Simulation summary

orthorhombic NbCu2 intermetallic (Immm, orthorhombic) / r2SCAN meta-GGA / density of states within about 0.2 eV of the Fermi level: 0.393 states/eV per atom / mean Fermi velocity: 4.773 10⁵ m/s